{"compound": "a-SiO2/largely crystalline HfO2 with a layer of (Ga,Sn)O_x, Ga:Sn = 50:50", "method": "DFT-r2SCAN", "remark": "a learned potential made the glass", "ΔV_T [V]": 0.035, "thickness added by the inserted layer [angstrom]": 2.432, "energy per cation relative to the crystalline oxide [eV]": 0.567}
{"compound": "a-SiO2/largely crystalline HfO2 with a layer of (Gd,Ti)O_x, Gd:Ti = 50:50", "method": "DFT-r2SCAN", "remark": "a learned potential made the glass", "ΔV_T [V]": -0.309, "thickness added by the inserted layer [angstrom]": 2.526, "energy per cation relative to the crystalline oxide [eV]": -0.062}